Calculated properties

Within DFT (r2SCAN), MgY<sub>2</sub>Zn<sub>4</sub> (C2/m) is found to have a volume of 19.9 Å^3/atom.

Within DFT (r2SCAN), VCrSi<sub>4</sub> (P2) is found to have a volume of 12.1 Å^3/atom.

Within DFT (r2SCAN), LaRu3Ni2 (P6/mmm) is found to have a volume of 16.0 Å^3/atom.

Within DFT (r2SCAN), LaIrGe (I4<sub>1</sub>md) is found to have a volume of 22.7 Å^3/atom.